1. NaSn (space group I41/amd): r2SCAN meta-GGA magnetic moment 0.00 μB/formula unit
2. NiCeBa3O6 (space group R-3c): r2SCAN meta-GGA magnetic moment 0.00 μB/formula unit
3. InAg47S24 (space group P2/m): r2SCANh magnetic moment 0.00 μB/formula unit
4. Ni2CoCl5Br (space group Cm): r2SCAN0 (remark: another spin order may be lower) magnetic moment 7.00 μB/formula unit
5. CdPt2Fe (space group P4/mmm): optB88-vdW (remark: other calculations of this phase find no net moment) magnetic moment 3.51 μB/formula unit
6. CuMgO2 (space group Cm): rev-vdW-DF2 (remark: another spin order may be lower) magnetic moment 1.00 μB/formula unit
7. MnNa2F6 (space group Fm-3m): DFT (PBE) (remark: another spin order may be lower) magnetic moment 3.00 μB/formula unit
8. PICl6 (space group P-421m): r2SCAN+D4 magnetic moment 0.00 μB/formula unit
9. PdRa2TeO6 (space group Fm-3m): r2SCAN meta-GGA magnetic moment 0.00 μB/formula unit
10. ZnRu2Nb (space group P4/mmm): r2SCAN meta-GGA magnetic moment 0.00 μB/formula unit
11. AgAsS (space group Pnma): r2SCAN+rVV10 magnetic moment 0.00 μB/formula unit
12. VNaCsSe3 (space group Cmcm): r2SCAN+rVV10 magnetic moment 1.00 μB/formula unit